Computed values

r2SCAN+DMFT at 600 K with a fixed double counting, paramagnetic gives CuNi4Co3 (#166) (double counting: fixed, bands: r2scan, kelvin: 600) a band gap of the paramagnetic state from DMFT of 0.0 eV, a largest long-lived local moment of the paramagnet along a single axis from dynamical mean-field theory of 0.61 μB and a maximum DMFT instantaneous local moment √⟨m_z²⟩ of 1.56 μB. PBEsol+DMFT at 600 K with a fixed double counting, paramagnetic predicts that Pd5CoGe3 (#38) (double counting: fixed, bands: pbesol, kelvin: 600) has a band gap of the paramagnetic state from DMFT of 0.0 eV, a DMFT mass enhancement of 1.55, a γ_DMFT per f.u. of 18.2 mJ/(mol K²), a largest long-lived local moment of the paramagnet along a single axis from dynamical mean-field theory of 0.57 μB and a maximum DMFT instantaneous local moment √⟨m_z²⟩ of 1.48 μB. PBEsol+DMFT at 600 K with a fixed double counting, paramagnetic predicts that Al2Mn5B2 (#64) has a band gap of the paramagnetic state from DMFT of 0.0 eV, a maximum DMFT instantaneous local moment √⟨m_z²⟩ of 2.44 μB and a largest long-lived local moment of the paramagnet along a single axis from dynamical mean-field theory of 1.60 μB. r2SCAN+DMFT at 600 K with a fixed double counting, paramagnetic gives Ni2Zn11 (I-43m) a band gap of the paramagnetic state from DMFT of 0.0 eV, a DMFT mass enhancement of 1.06, a γ_DMFT per f.u. of 3.5 mJ/(mol K²), a maximum DMFT instantaneous local moment √⟨m_z²⟩ of 0.85 μB and a largest long-lived local moment of the paramagnet along a single axis from dynamical mean-field theory of 0.01 μB. r2SCAN+DMFT at 600 K with a fixed double counting, paramagnetic predicts that Mn6NbTa2Ti3Ge5Si (#38) (double counting: fixed, bands: r2scan, kelvin: 600) has a band gap of the paramagnetic state from DMFT of 0.0 eV and a maximum DMFT instantaneous local moment √⟨m_z²⟩ of 2.23 μB. PBEsol+DMFT at 600 K with a fixed double counting, paramagnetic gives In5Mn7Ta8 (#47) a band gap of the paramagnetic state from DMFT of 0.0 eV, a DMFT mass enhancement of 1.12, a γ_DMFT per f.u. of 20.7 mJ/(mol K²), a maximum DMFT instantaneous local moment √⟨m_z²⟩ of 1.76 μB and a DMFT persistent local moment of 0.12 μB. PBEsol+DMFT at 600 K with a fixed double counting, paramagnetic predicts that TiGeSi (#63) has a band gap of the paramagnetic state from DMFT of 0.0 eV, a DMFT mass enhancement of 1.13, a γ_DMFT per f.u. of 2.0 mJ/(mol K²), a maximum DMFT instantaneous local moment √⟨m_z²⟩ of 1.64 μB and a largest long-lived local moment of the paramagnet along a single axis from dynamical mean-field theory of 0.06 μB. r2SCAN+DMFT at 600 K with a fixed double counting, paramagnetic predicts that Be32Co5Fe10Sc (#216) (double counting: fixed, bands: r2scan, kelvin: 600) has a band gap of the paramagnetic state from DMFT of 0.0 eV, a largest long-lived local moment of the paramagnet along a single axis from dynamical mean-field theory of 0.88 μB and a maximum DMFT instantaneous local moment √⟨m_z²⟩ of 1.88 μB.